DFT results

crystal	measured	functional	remark	result
Pm-3m TbHg(110) on P3121 Te(10-10)	-	r2SCAN+rVV10 with HSE06 band edges	this method failed a lab check: a barrier's change between two metals on one substrate; 4f levels left out	electron barrier 0.19 eV; hole barrier 0.22 eV
Os(0001) on TiO2(001) (anatase structure)	-	r2SCAN+rVV10 with HSE06 band edges	-	electron barrier 0.58 eV
P41212 Ti5Si4(100) on F-43m AlSb(110)	-	r2SCAN+rVV10 with HSE06 band edges	this method failed a lab check: a barrier's change between two metals on one substrate	electron barrier 1.19 eV; hole barrier 0.36 eV
film of a-Nd₀.₆Ga₀.₄O₀.₉₁N₀.₃₉ on InP	-	r2SCAN with hybrid band edges	a learned potential made the glass; this method failed its lab check; 4f levels left out	electron barrier 1.635 eV; hole barrier 0.602 eV
Ta(110) bonded to anatase-structured TiO₂(101)	-	r2SCAN+rVV10 with HSE06 band edges	-	electron barrier 0.00 eV
Cu₃Au(111) bonded to Mg-terminated KMgF₃(001)	-	r2SCAN+rVV10 with HSE06 band edges	-	electron barrier 4.81 eV
Au(111)/BaCu₂O₂(100) Schottky contact	-	r2SCAN+rVV10 with HSE06 band edges	this method failed a lab check: a barrier's change between two metals on one substrate	electron barrier 1.77 eV; hole barrier 0.812 eV
YSn₃ contact to InGaAs₂(001)	-	r2SCAN with HSE06 band edges	this method failed its lab check	electron barrier -0.37 eV; hole barrier 0.89 eV
Rh(111)/SrSb₂O₆(112̄0) Schottky contact	-	r2SCAN+rVV10 with HSE06 band edges	this method failed a lab check: a barrier's change between two metals on one substrate	electron barrier 1.62 eV; hole barrier 3.23 eV
Pnma Ni2Si(100) on P4/nmm BiOI(001)	-	r2SCAN+rVV10 with HSE06 band edges	this method failed a lab check: a barrier's change between two metals on one substrate	electron barrier -0.487 eV; hole barrier 2.50 eV
Pd contact to diamond(111)	Pd on C (diamond): Schottky barrier for holes -0.27 eV (hydrogen-terminated surface)	r2SCAN with HSE06 band edges	this method failed its lab check	electron barrier 4.08 eV; hole barrier 1.22 eV
HfSi contact to Si(001), with Ga segregated at the interface	-	r2SCAN with HSE06 band edges	this method failed its lab check	electron barrier 0.51 eV; hole barrier 0.60 eV
Tl(0001) bonded to YTaO₄(1̄11)	-	r2SCAN+rVV10 with HSE06 band edges	-	electron barrier 1.25 eV
film of a-Lu₀.₈Si₀.₂O₁.₆ on GaN	-	r2SCAN with hybrid band edges	a learned potential made the glass; this method failed a lab check: barrier for electrons	electron barrier 1.908 eV
TaO₂(100)/InSbS₃(001) Schottky contact	-	r2SCAN+rVV10 with HSE06 band edges	this method failed a lab check: a barrier's change between two metals on one substrate	electron barrier 0.349 eV; hole barrier 1.80 eV
Mg contact to CdSe(0001̄)	-	r2SCAN with HSE06 band edges	this method failed a lab check: a barrier's change between two contacts on one III–V crystal; this method failed a lab check: a barrier's change between two nitrides or other such compounds on Si or Ge	electron barrier -0.230 eV; hole barrier 1.65 eV